Calculated properties

crystal	space group	theory	net magnetic moment [μB/atom]
BaIn₂P	No. 129	DFT-r2SCAN	0.00